DFT results

formula  symmetry  functional  N_5d(E_F) of La in states/(eV·La atom)  N_4f(E_F) of La in states/(eV·La atom)  N_4d(E_F) of Rh in states/(eV·Rh atom)  N_5s(E_F) of Sn in states/(eV·Sn atom)  N_5p(E_F) of Sn in states/(eV·Sn atom)  N_4s(E_F) of Ge in states/(eV·Ge atom)
La2Rh4Sn3Ge  #115  DFT-r2SCAN  0.77  0.090  0.50  0.054  0.41  0.028